Calculated properties

| Compound | Symmetry | System | Functional | Remark | Result |
|---|---|---|---|---|---|
| Sr2NiCuSn4 | Amm2 | - | r2SCAN | - | 400–700 nm absorption cross section per volume of a sphere in water in the small-particle limit 17 μm²/μm³; 700–1350 nm absorption cross section per volume of a sphere in water in the small-particle limit 8.8 μm²/μm³ |
| AgCrTiS4 | Cm | - | r2SCAN and PBEsol+U | - | C44 40.8 GPa; C55 28.9 GPa; C66 8.4 GPa; C15 2.5 GPa; C25 1.1 GPa; C35 -18.1 GPa |
| La3Ga2Ge4 | - | slab cut parallel to the (001) plane, around 8 Å in thickness, indices relative to the ordered structure's axes, outermost Ga exchanged for In | optB88-vdW | - | vacuum work function 4.27 eV |
| ruthenium diboride (RuB2) | Pmmn | - | r2SCAN | - | L* (CIELAB colour) 73; a* (CIELAB colour) -3; yellowness (b*) 11; C* 11 |
| ordered NbRhSn0.5Ge0.5 | Pm | - | r2SCAN | - | mean Bader effective charge QB of Nb 1.35 e; mean Bader effective charge QB of Rh -1.30 e; mean Bader effective charge QB of Sn 0.09 e; mean Bader effective charge QB of Ge -0.20 e |
| AuGe7V16O48 | P1 | - | Slack's formula on r2SCAN+U's elastic constants | - | Slack-model lattice thermal conductivity κL at 300 K 2.6 W/(m·K) |
| Pb2YSbO6 | C2/c | T/K = 300 | r2SCAN | - | frequency at 50% cumulative lattice thermal conductivity for 100 nm grains 51 1/cm; frequency at 90% cumulative lattice thermal conductivity for 100 nm grains 246 1/cm |
| GeSeS(100) surface | P21/c | SeS-terminated, with Ge beneath, from the bulk band edges | r2SCAN+rVV10 | - | surface EA 4.24 eV |
| Sc2Ir3Sn2 | R3m | - | r2SCAN | - | DOS at EF with SOC 0.33 per eV per atom |
| tripotassium tetrathiovanadate (K3VS4) | Pnma | - | r2SCAN and r2SCAN+rVV10 | - | high-frequency dielectric constant ε∞ 3.99; lattice contribution to the permittivity ε_latt 3.98; refractive index n 2.00; optical birefringence 0.054; electronic zero-frequency reflectivity R(0) 0.111; electronic contribution to the polarizability 25.7 Å³ per formula unit |
| cesium aluminum bromide (CsAlBr4) | Pnma | - | r2SCAN + spin-orbit coupling | - | valence-band spin splitting 0.00 meV; valence-band spin-splitting constant 0.00 eV Å; spin-orbit-induced spin splitting in the conduction band 0.00 meV; conduction-band spin-splitting constant α 0.00 eV Å |
| orthorhombic copper metagermanate | - | - | r2SCAN+U+rVV10 | - | formation enthalpy -1.45 eV per atom |
| AgZn2Al3 | Cmc21 | - | r2SCAN | - | mean Bader effective charge QB of Ag -0.73 e; mean Bader effective charge QB of Zn -1.22 e; mean Bader effective charge QB of Al 1.06 e |
| Sm3Co3Ga | Cmcm | - | r2SCAN | 4f moments left out | d ln μ/d ln V of the magnetic moment μ 1.52; bulk modulus under hydrostatic loading 73.1 GPa |
| SrCa2PdPt8 | R-3m | - | r2SCAN | - | electric field gradient (EFG) Vzz at strontium nuclei 8.17 ×10²¹ V/m²; quadrupole asymmetry parameter for strontium 0.00; Sr quadrupolar coupling magnitude 60.2 MHz; highest pure quadrupole resonance frequency of strontium 10.0 MHz; electric field gradient (EFG) Vzz at calcium nuclei 0.29 ×10²¹ V/m²; quadrupole asymmetry parameter for calcium 0.00 |
| Tl2PaBr4F2 | C2/m | - | r2SCAN+rVV10 | - | convex hull distance ΔE_hull 60 meV atom⁻¹; cohesive energy (E_coh) 4.15 eV per atom; density 6.45 g/cm³; ΔEf with SOC -1.965 eV per atom |